Within vdW-DF-C09, 1T-NbSe2 (sheared by +3.6% between the [11-20] and [0001] axes) (remark: without LO-TO splitting) is found to have a top zone-centre optical mode of 304 cm-1. NaCl-type SnSe (-3% uniaxial deformation along [111]) was studied in PET-OMat-S (machine-learned potential) (remark: without LO-TO splitting), where its top zone-centre optical mode equals 24 cm-1. Within r2SCAN meta-GGA, CuFeCr4Se4S4 (F-43m) (remark: without LO-TO splitting) is found to have a top zone-centre optical mode of 350 cm-1. chalcopyrite MgGeP2 (sheared by +0.75% between the [100] and [001] axes) was studied in MACE-MPA-0 (machine-learned potential) (remark: without LO-TO splitting), where its top zone-centre optical mode equals 340 cm-1. Within MACE-MPA-0 (machine-learned potential), Zr2AlB (R-3m) (remark: without LO-TO splitting) is found to have a top zone-centre optical mode of 433 cm-1. Th3P4-type Zr3N4 (under biaxial strain of -2% in the (001) plane) was studied in Hartree-Fock (remark: without LO-TO splitting), where its top zone-centre optical mode equals 782 cm-1. As1 P2 Te1 Y4 (Cmmm, No. 65) was studied in MACE-MPA-0 (machine-learned potential) (remark: without LO-TO splitting), where its top zone-centre optical mode equals 254 cm-1. Fe-langasite Ba3Fe3NbSi2O14 was studied in r2SCAN+U (remark: without LO-TO splitting), where its top zone-centre optical mode equals 988 cm-1. B1 Ca2 Cl1 N2 (Pnma, No. 62) was studied in r2SCAN meta-GGA (remark: without LO-TO splitting), where its top zone-centre optical mode equals 1794 cm-1. N5 Ru2 Ta2 V1 (P-6m2, No. 187) was studied in GGA-PBEsol (remark: without LO-TO splitting), where its top zone-centre optical mode equals 649 cm-1. Ta2WMoN4 (P3m1) was studied in GGA-PBEsol (remark: without LO-TO splitting), where its top zone-centre optical mode equals 619 cm-1. Within GGA-PBEsol, Cd3 Hg2 S2 Te3 (Imm2, No. 44) (remark: without LO-TO splitting) is found to have a top zone-centre optical mode of 244 cm-1. Within HSE06 hybrid DFT, Al1 Ga5 P4 Sb2 (Pmm2, No. 25) (under biaxial strain of +0.75% in the (001) plane) (remark: without LO-TO splitting) is found to have a top zone-centre optical mode of 412 cm-1. defect chalcopyrite HgGa2Se4 was studied in r2SCAN+rVV10 (remark: without LO-TO splitting), where its top zone-centre optical mode equals 261 cm-1. Al3 As4 Bi2 In3 (Cm, No. 8) was studied in PET-OMAD-S (machine-learned potential) (remark: without LO-TO splitting), where its top zone-centre optical mode equals 330 cm-1. PdSb2 (Pnnm) was studied in HSE06 hybrid DFT (remark: without LO-TO splitting), where its top zone-centre optical mode equals 210 cm-1.